First-principles data

[r2SCAN+D4] δ-MgB2H8: conventional cell volume = 183.2 Å³, number of formula units Z = 2
[r²SCAN] V3Al2 (space group #15): unit cell volume = 279.0 Å³, number of atoms in the cell = 20
[r2SCAN+D3(BJ)] Rh2CdZn3 (space group #65): conventional cell volume = 170.0 Å³, number of formula units Z = 2, volume per atom = 14.17 Å³
[r2SCAN+rVV10] LaLuSe3 (space group Cmcm): volume of the unit cell = 530.6 Å³, number of formula units Z = 4